| Compound | Symmetry | Theory | Remark | Result |
|---|---|---|---|---|
| TaV3Co2 | Fmm2 | HSE06 hybrid DFT | - | volume of the unit cell (Z = 4) 312.0 Å³; volume per atom 13.00 Å³ |
| lanthanum indium telluride (La2InTe) | Cmcm | r2SCAN+rVV10 | - | volume of the unit cell 533.3 Å³; number of atoms in the cell 16 |
| boron thiophosphate (BPS4) | I-4 | r2SCAN meta-GGA | - | volume of the unit cell (12 atoms) 228.6 Å³; volume per atom 19.05 Å³ |
| lithium tetraiodoaluminate (LiAlI4) | P-4m2 | PBE+D3 | doubtful: it relaxed to a cell whose proportions differ from the given one's by over 8% | volume of the unit cell (6 atoms) 205.2 Å³ |
| Si4Ge3C | P-43m | HSE06 hybrid DFT | - | volume of the unit cell (Z = 1) 144.0 Å³ |
| lanthanum nitride (La2N) | P-3m1 | optB88-vdW | - | volume of the unit cell 79.65 Å³; number of atoms in the cell 3; volume per atom 26.55 Å³ |
| BiPt2SbAs2 | P21 | SevenNet-l3i5 (machine-learned potential) | - | volume of the unit cell 259.8 Å³; number of atoms in the cell 12 |
| iridium (Ir) | P-3m1 | r2SCAN meta-GGA | - | volume of the unit cell (11 atoms) 156.3 Å³; volume per atom 14.21 Å³ |
| Cd4HgS5 | I-4m2 | GGA-PBEsol | - | volume of the unit cell 496.6 Å³; number of atoms in the cell 20 |
| SnCaSeO6 | P312 | GGA-PBEsol | - | volume of the unit cell (9 atoms) 113.9 Å³ |
| In5AlAs6 | P3m1 | r2SCAN+SOC | - | volume of the unit cell 329.8 Å³; number of atoms in the cell 12 |
| Li2SbAsO6 | R3 | SevenNet-l3i5 (machine-learned potential) | - | volume of the unit cell (hexagonal axes) 326.6 Å³; number of formula units Z 3 |